DFT results

crystal, symmetry, method, result
C26H34I2N6Ni, "P-1, triclinic", r²SCAN+rVV10, mean atoms-in-molecules (AIM) basin volume for N 10.9 Å3; mean atoms-in-molecules (AIM) basin volume for H 6.6 Å3; mean atoms-in-molecules (AIM) basin volume for Ni 13.4 Å3; mean atoms-in-molecules (AIM) basin volume for C 10.1 Å3; mean atoms-in-molecules (AIM) basin volume for I 49.4 Å3
Sr2Ni4GeSb3, "P-4m2, tetragonal", r2SCAN, mean atoms-in-molecules (AIM) basin volume for Sr 18.0 Å3; mean atoms-in-molecules (AIM) basin volume for Ni 15.9 Å3; mean atoms-in-molecules (AIM) basin volume for Ge 20.3 Å3; mean atoms-in-molecules (AIM) basin volume for Sb 25.8 Å3
Ca3Ga2Ge4O14 (calcium gallogermanate), "C2, monoclinic", r2SCAN, mean atoms-in-molecules (AIM) basin volume for Ca 12.3 Å3; mean atoms-in-molecules (AIM) basin volume for Ga 7.7 Å3; mean atoms-in-molecules (AIM) basin volume for Ge 7.4 Å3; mean atoms-in-molecules (AIM) basin volume for O 14.2 Å3
Mg5InSn6, "Immm, orthorhombic", r2SCAN, mean atoms-in-molecules (AIM) basin volume for Mg 8.0 Å3; mean atoms-in-molecules (AIM) basin volume for In 27.3 Å3; mean atoms-in-molecules (AIM) basin volume for Sn 36.8 Å3
ScTaAl, "P4/nmm, tetragonal", r2SCAN, mean atoms-in-molecules (AIM) basin volume for Sc 13.0 Å3; mean atoms-in-molecules (AIM) basin volume for Ta 21.6 Å3; mean atoms-in-molecules (AIM) basin volume for Al 25.9 Å3
Ba4UTi3O12, "I4/mmm, tetragonal", r²SCAN+U, mean atoms-in-molecules (AIM) basin volume for Ba 21.5 Å3; mean atoms-in-molecules (AIM) basin volume for U 14.1 Å3; mean atoms-in-molecules (AIM) basin volume for Ti 7.4 Å3; mean atoms-in-molecules (AIM) basin volume for O 13.0 Å3
YMn2Ga4, "I4/mmm, tetragonal", r2SCAN, mean atoms-in-molecules (AIM) basin volume for Y 15.3 Å3; mean atoms-in-molecules (AIM) basin volume for Mn 13.7 Å3; mean atoms-in-molecules (AIM) basin volume for Ga 18.4 Å3
SrPtPuO6, "P-31c, trigonal", r2SCAN, mean atoms-in-molecules (AIM) basin volume for Sr 17.8 Å3; mean atoms-in-molecules (AIM) basin volume for Pt 12.5 Å3; mean atoms-in-molecules (AIM) basin volume for Pu 14.1 Å3; mean atoms-in-molecules (AIM) basin volume for O 15.1 Å3
LaAuIn2, "I4/mmm, tetragonal", r2SCAN, mean atoms-in-molecules (AIM) basin volume for La 22.2 Å3; mean atoms-in-molecules (AIM) basin volume for Au 25.6 Å3; mean atoms-in-molecules (AIM) basin volume for In 27.3 Å3
CaIn5Al, "P4/mmm, tetragonal", r2SCAN, mean atoms-in-molecules (AIM) basin volume for Ca 14.7 Å3; mean atoms-in-molecules (AIM) basin volume for In 29.5 Å3; mean atoms-in-molecules (AIM) basin volume for Al 16.8 Å3
Ru2ZnSi, "Cmcm, orthorhombic", r2SCAN, mean atoms-in-molecules (AIM) basin volume for Ru 15.5 Å3; mean atoms-in-molecules (AIM) basin volume for Zn 10.0 Å3; mean atoms-in-molecules (AIM) basin volume for Si 10.2 Å3
MoFeSi, "Pnma, orthorhombic", r2SCAN, mean atoms-in-molecules (AIM) basin volume for Mo 14.7 Å3; mean atoms-in-molecules (AIM) basin volume for Fe 11.1 Å3; mean atoms-in-molecules (AIM) basin volume for Si 13.3 Å3
alpha-gallium phosphate, -, r2SCAN, mean atoms-in-molecules (AIM) basin volume for Ga 8.5 Å3; mean atoms-in-molecules (AIM) basin volume for P 2.7 Å3; mean atoms-in-molecules (AIM) basin volume for O 16.4 Å3
K2NiVSe4, "Fddd, orthorhombic", r²SCAN+rVV10, mean atoms-in-molecules (AIM) basin volume for K 21.9 Å3; mean atoms-in-molecules (AIM) basin volume for Ni 14.0 Å3; mean atoms-in-molecules (AIM) basin volume for V 10.8 Å3; mean atoms-in-molecules (AIM) basin volume for Se 35.8 Å3
ordered Hf0.5Zr0.5Co, "Fm-3m, cubic", r2SCAN, mean atoms-in-molecules (AIM) basin volume for Hf 14.5 Å3; mean atoms-in-molecules (AIM) basin volume for Zr 14.0 Å3; mean atoms-in-molecules (AIM) basin volume for Co 18.2 Å3
Ti5V(PO4)6, "P1, triclinic", r²SCAN+U, mean atoms-in-molecules (AIM) basin volume for Ti 8.5 Å3; mean atoms-in-molecules (AIM) basin volume for V 7.9 Å3; mean atoms-in-molecules (AIM) basin volume for P 2.8 Å3; mean atoms-in-molecules (AIM) basin volume for O 15.3 Å3